DFT results

According to DFT (PBEsol), Ho2PdZn (#123) (remark: another spin order may be lower) has a magnetic moment of 7.17 μB/formula unit.
At the DFT (PBE) level, Li14Si3B3 (#6) shows a magnetic moment of 0.00 μB/formula unit.